Simulation summary

Compound  Symmetry  Case  Theory  Computed gap at face [eV]
(210)-oriented PtSnTe surface  P2_13, no. 198  Te termination above Pt  r2SCAN  0.01
andalusite (Al2SiO5)  -  (101) surface, O termination above O and AlSi  r2SCAN  5.01